Computed values

PBEsol with the coupling to phonons predicts that CuHgSe2 in P-4m2 has a Sommerfeld coefficient of 13.37 mJ/(mol K²).
PBEsol with the coupling to phonons predicts that hexagonal TaSrN2 in P63/mmc, #194 has a Sommerfeld coefficient of 5.72 mJ/(mol K²).
PBEsol with the coupling to phonons gives tetragonal CuTh2 in I4/mcm, #140 a Sommerfeld coefficient of 14.59 mJ/(mol K²).
PBEsol with the coupling to phonons gives tetragonal Cu2Tl3Se3 in P4mm, #99 a Sommerfeld coefficient of 5.94 mJ/(mol K²).
PBEsol with the coupling to phonons gives tetragonal Cu2NaP2 in I4/mmm, #139 a Sommerfeld coefficient of 2.98 mJ/(mol K²).
PBEsol with the coupling to phonons gives cubic TlSe in Fm-3m, #225 a Sommerfeld coefficient of 4.94 mJ/(mol K²).
PBEsol with the coupling to phonons predicts that ThSe in Fm-3m has a Sommerfeld coefficient of 4.45 mJ/(mol K²).
PBEsol with the coupling to phonons gives trigonal Cu2NaS2 in P-3m1, #164 a Sommerfeld coefficient of 9.34 mJ/(mol K²).
PBEsol with the coupling to phonons predicts that cubic Sn3LiSe4 in Pm-3m, #221 has a Sommerfeld coefficient of 10.38 mJ/(mol K²).
PBEsol with the coupling to phonons gives tetragonal Y2ON in I41/amd, #141 a Sommerfeld coefficient of 3.11 mJ/(mol K²).
PBEsol with the coupling to phonons gives SnHf2N MAX phase in P63/mmc, #194 a Sommerfeld coefficient of 5.05 mJ/(mol K²).
PBEsol with the coupling to phonons predicts that hexagonal OsTc2 in P63/mmc, #194 has a Sommerfeld coefficient of 9.95 mJ/(mol K²).
PBEsol with the coupling to phonons gives hexagonal Bi2OsZr6 in P-62m, #189 a Sommerfeld coefficient of 41.37 mJ/(mol K²).
PBEsol with the coupling to phonons gives B2 AlRu a Sommerfeld coefficient of 5.09 mJ/(mol K²).
PBEsol with the coupling to phonons gives hexagonal Rh6CaP4 in P-6m2, #187 a Sommerfeld coefficient of 21.10 mJ/(mol K²).
PBEsol with the coupling to phonons predicts that rhombohedral Ir3RuAcCa in R3m, #160 has a Sommerfeld coefficient of 31.58 mJ/(mol K²).